intermetallic Mg4IrBi in C2/c by DFT-r2SCAN => reflectivity (450 nm) 46 %, reflectivity (550 nm) 44 %, reflectivity (633 nm) 46 %, reflectivity (650 nm) 47 %
intermetallic Ti2Cr3Fe in R-3m by DFT-r2SCAN => computed band gap 0.00 eV
F-43m AlSb(110) on Cmcm Gd3NbO7(100) by r²SCAN+rVV10 with HSE06 band edges (remark: 4f levels left out) => valence band discontinuity ΔEv (positive if higher in the film) 3.51 eV, conduction band discontinuity ΔEc (positive if higher in the film) 0.80 eV
rhenium manganese copper silicide (Re2MnCuSi5) in Imm2 by DFT-r2SCAN => crystallographic density Dx 9.49 g/cc, energy relative to competing phases 68 meV/atom, E_coh 5.34 eV atom⁻¹
Ca4Co3In16 in P4/mmm by DFT-r2SCAN => formation energy from the elements -0.26 eV atom⁻¹
intermetallic Sm2Pd2Pb in P4/mbm by DFT-r2SCAN => superconducting gap Δ neglecting 4f magnetic moments 0.029 meV, London magnetic penetration depth with 4f moments neglected 58 nm, coherence length in the absence of 4f local moments 2800 nm, γ (with electron-phonon mass enhancement) 8.2 mJ/(K² mol of formula units), spin-summed Fermi-level DOS 0.49 per eV per atom, ħΩ_p 4.0 eV
Br as an interstitial at the interface of Si0.5Ge0.5 on Si(110), 1.19×10¹⁴ per cm² by DFT-r2SCAN (remark: another sort of site lies lower; the alloy is an ordered stand-in) => interfacial segregation energy (Si bulk reference) -0.20 eV, bulk-to-interface segregation energy ΔE_seg (Si0.5Ge0.5 bulk reference) 0.02 eV, ΔE for impurity transfer (bulk Si → bulk Si0.5Ge0.5) -0.21 eV
nickel iridium oxide (Ni29Ir2O32) in C2/m by r²SCAN+U => site magnetic moment (max.) 1.67 μ_B, μ0M 0.12 T, energy of the lowest non-ferromagnetic order relative to the ferromagnetic state -96 meV per magnetic atom
Be2SeS in P-4m2 by DFT-r2SCAN => NLO coefficient d_powder 2.66 pm/V, max. d_SHG (all polarizations parallel) 3.63 pm/V, Miller δ 0.034 pm/V
YScPdZn in Amm2 by r²SCAN+SOC => average volume per atom 20.9 Å³ per atom
Pd3Au2Sb2 in C2/m by DFT-r2SCAN => reflectivity (450 nm) 53 %, reflectivity (550 nm) 54 %, reflectivity (633 nm) 58 %, reflectivity (650 nm) 59 %
Sc6C2NSe3 in C2/m by DFT-r2SCAN => wavelength of the reflectance dip 400 nm, reflectance at the local minimum of the reflection spectrum 30 %